DFT results

| formula | symmetry | case | theory | result |
|---|---|---|---|---|
| Li$_{7}$Ge$_{2}$ | Cmmm | - | r2SCAN | average Li Bader charge 0.84 e; average Ge Bader charge -2.93 e |
| MnRh$_{14}$Zn | Amm2 | - | r2SCAN | density of electronic states at ε$_{F}$ 1.19 per eV per atom |
| C$_{3}$H$_{6}$N$_{10}$O$_{2}$ | Pc | - | r2SCAN+rVV10 | average C Bader charge 1.26 e; average H Bader charge 0.49 e; average O Bader charge -0.53 e; average N Bader charge -0.57 e |
| NbNi$_{3}$ | R$\bar{3}$m | (0001) surface plane, t$_{film}$ = 6.4 Å | HSE06 | density of states within about 0.2 eV of the Fermi energy 0.464 states/eV per atom |